| Compound | Space group | Method | Result |
|---|---|---|---|
| titanium orthosilicate | Pmc21 | GGA-PBEsol | cell volume (Z = 2) 165.2 Å³ |
| KZr2Ni2Bi3 | P-3m1 | r²SCAN | cell volume 203.3 Å³; number of formula units Z 1; volume per atom 25.41 Å³ |